Simulation summary

[BEEF-vdW] W-Ir-Co compound WIr2Co (space group Ama2) (remark: another spin order may be lower): net moment = 0.81 μB/formula unit
[r2SCAN meta-GGA] lead yttrium silver selenide Pb2YAgSe4 (space group Cmmm): net moment m per formula unit = 0.00 μ_B
[r2SCAN meta-GGA] cesium lutetium indium chloride Cs2LuInCl6 (space group Fm-3m): magnetic moment = 0.00 μB per formula unit
[DFT (PBE)] Y-Au-In compound Y2Au2In (space group P4/mbm): net magnetic moment = 0.00 μB per formula unit
[r2SCAN meta-GGA] zinc gallium nitride ZnGaN2 (space group R3m): magnetic moment = 0.00 μB/formula unit
[r²SCAN+U+rVV10] CrCl3 (space group C2/m) (remark: the magnetic order is undecided): magnetic moment = 3.0 μB per formula unit
[r2SCAN meta-GGA] thallium copper titanium selenide Tl2Cu2TiSe4 (space group P42/mcm): total magnetic moment = 0.00 μB per formula unit
[DFT (PBE)] BiAlBr6 (space group P-1): total spin moment = 0.00 μB per formula unit
[r²SCAN+rVV10] YOTeI (space group P4/nmm): net moment per formula unit = 0.00 μB
[DFT (PBEsol)] Mn2Cr3AlSe8 (space group R-3m): net moment m per formula unit = 18.99 μ_B
[HSE06 hybrid DFT] calcium beryllium antimonide CaBe2Sb2 (space group P-3m1): total magnetic moment = 0.00 μB per formula unit
[r²SCAN+D4] zirconium telluride Zr2Te3 (space group R3m) (remark: the magnetic order is undecided): total magnetic moment = 1.61 μB per formula unit